With r2SCAN, we obtain for BaCaTe2 in P4/mmm a volume of the conventional unit cell of 155.5 Å³ and a number of atoms in the cell of 4.

Calculations on ordered Sn₀.₂₅Ge₀.₇₅ in #8 with PET-OMAD-S (machine-learned potential) yield a volume of the conventional unit cell (8 atoms) of 205.6 Å³ and a volume per atom of 25.70 Å³.

Calculations on MgCu5S3Te3 in P3m1 with PET-OMAD-S (machine-learned potential) yield a volume of the conventional unit cell of 252.4 Å³ and a number of formula units Z of 1.

Calculations on MgCoO₂ in #166 with rigid-ion Morse (force field) yield a volume of the conventional unit cell (hexagonal axes, 12 atoms) of 114.5 Å³.

Calculations on AuSi in #194 with r2SCAN yield a volume of the conventional unit cell (Z = 2) of 71.72 Å³.

Calculations on TiTa2Mo in Immm with r2SCAN yield a volume of the conventional unit cell (Z = 2) of 137.0 Å³.

With r²SCAN0, we obtain for WOF4 in P-1 a volume of the conventional unit cell of 355.4 Å³, a number of formula units Z of 4 and a volume per atom of 14.81 Å³.

With HSE06, we obtain for B4AlN2As3 in R3m a volume of the conventional unit cell (hexagonal axes, Z = 3) of 346.7 Å³ and a volume per atom of 11.56 Å³.

Calculations on Y₂PtGa in #11 with r2SCAN yield a volume of the conventional unit cell of 183.4 Å³, a number of formula units Z of 2 and a volume per atom of 22.92 Å³.

Calculations on NiRhAl₂ in #225 with LDA yield a volume of the conventional unit cell of 195.3 Å³ and a number of formula units Z of 4.

With r2SCAN, we obtain for Co₂H in #60 a volume of the conventional unit cell (12 atoms) of 92.76 Å³ and a volume per atom of 7.730 Å³.

Calculations on La2Ni4Sb3As in P-4m2 with r2SCAN yield a volume of the conventional unit cell of 195.0 Å³ and a number of formula units Z of 1.

With r²SCAN+rVV10, we obtain for SrAl₂Te₂Se₂ in #66 a volume of the conventional unit cell (28 atoms) of 842.8 Å³.

With r²SCAN+U, we obtain for Sr₂UPuO₆ in #14 a volume of the conventional unit cell of 318.4 Å³ and a number of atoms in the cell of 20.

With HSE06, we obtain for MgPt₃O₆ in #65 a volume of the conventional unit cell of 221.0 Å³ and a number of formula units Z of 2.

With HSEsol, we obtain for Tl₂₄PbZn₇Cl₄₀ in #119 a volume of the conventional unit cell (Z = 2) of 3999 Å³.

Calculations on RhPt2Cu in Pmmm with SevenNet-0 (machine-learned potential) yield a volume of the conventional unit cell (4 atoms) of 57.97 Å³.

Calculations on CaGa₆N₆ in #164 with r²SCANh yield a volume of the conventional unit cell of 156.8 Å³, a number of atoms in the cell of 13 and a volume per atom of 12.06 Å³.

With Stillinger-Weber (force field), we obtain for wurtzite GaN in P63mc a volume of the conventional unit cell of 45.93 Å³ and a number of formula units Z of 2.

With r²SCAN+D3(BJ)-ATM, we obtain for Sc₂Se in #186 a volume of the conventional unit cell (6 atoms) of 134.0 Å³.

With r2SCAN, we obtain for Pb₂GeTe₂F₂ in #115 a volume of the conventional unit cell of 181.0 Å³ and a number of atoms in the cell of 7.

Calculations on C₃Si₅ in #160 with PET-MAD-S 1.6 (machine-learned potential) yield a volume of the conventional unit cell (hexagonal axes, 24 atoms) of 296.5 Å³.

Calculations on CsCl-type CsI in Pm-3m with PET-OMAD-S (machine-learned potential) yield a volume of the conventional unit cell (Z = 1) of 91.26 Å³.

Calculations on OsC₂O₂I₂ in #9 with r²SCAN+rVV10 yield a volume of the conventional unit cell (28 atoms) of 619.1 Å³.